Ta2NbSi6 (space group C222, No. 21), +1.6% biaxial strain in the (100) plane | PBE | longest distance from Si to its first shell of neighbours 2.903 Å | strain normal to the (100) plane -0.644 %
ordered Si0.5Ge0.5 (space group Pmma, No. 51), -0.5% biaxial strain in the (001) plane | r2SCAN | longest distance from Si to its first shell of neighbours 2.396 Å | strain normal to the (001) plane 0.355 %
Si2GeSn (space group Fmm2), -1% uniaxial strain along [010] | r2SCAN | longest distance from Si to its first shell of neighbours 2.622 Å | mean transverse strain 0.254 %
Si3GeSn2 (space group Imm2, No. 44), -2% uniaxial strain along [010] | PBEsol | longest distance from Si to its first shell of neighbours 2.565 Å | mean transverse strain 0.458 %
HfPtSi2 (space group Pmn21, No. 31), +1.5% biaxial strain in the (100) plane | PBE | longest distance from Si to its first shell of neighbours 2.930 Å | strain normal to the (100) plane -1.643 %